Q: What does r²SCAN give for Ca2Pd9Bi in P4/mmm?
A: The imaginary part of the dielectric constant due to interband transitions at 3 eV is 11 and the imaginary part of the dielectric constant due to interband transitions at 5 eV is 6.5.

Q: What does r²SCAN give for an Al-on-Si substitution complexed with Cu in an interstitial position in low quartz (silicon(IV) oxide) (remark: the host may rearrange around Al_Si–Cu_i(-2); the host may rearrange around Cu_i(-1))?
A: The complex binding energy ((Al_Si-Cu_i) (q = -2) from Al_Si (q = -1) + Cu_i (q = -1), positive means attraction) is -0.40 eV.

Task: estimate the r2SCAN+rVV10 and r2SCAN result for MgZn4Te5 in P3m1.
Answer: electron Fröhlich parameter αe 0.300, electron polaron binding energy Ep 8.1 meV, m*_pol (electron) 0.14 m₀, Fröhlich electron-phonon coupling parameter for holes 0.844 and hole-polaron binding energy Eb 23 meV

Q: What does HSEsol give for TiCu2Si in P4/mmm?
A: The theoretical Eg is 0.00 eV.

Q: What does r2SCAN with HSE06 band edges give for antisite Al on the Ga sublattice in GaAl3N4 in Pm (under the most favorable growth conditions for the defect)?
A: The formation energy in the 0 charge state with the Fermi level at the valence band maximum is -0.10 eV.

Q: What does DSH give for SrGeF in R-3m (+4.5% shear strain between [1-100] and [11-20])?
A: The theoretical minimum direct band gap is 1.137 eV.

Q: What does PBEsol give for KV2S2O in P4/mmm (-0.8% biaxial strain in the (001) plane)?
A: The density of states within about 0.4 eV of the Fermi energy is 0.330 states/eV per atom, the maximum local spin moment is 1.276 μB, the strain energy is 1.946 meV per atom and the average in-plane normal stress (+ tensile, − compressive) is -2.305 GPa.

Q: What does r2SCAN+SOC give for electrons in NO3Br in P212121?
A: The Seebeck coefficient (1e+18 cm⁻³ doping, 900 K) is -785 μV/K, the Seebeck coefficient (1e+19 cm⁻³ doping, 900 K) is -586 μV/K, the Seebeck coefficient (1e+20 cm⁻³ doping, 900 K) is -388 μV/K and the Seebeck coefficient (1e+21 cm⁻³ doping, 900 K) is -195 μV/K.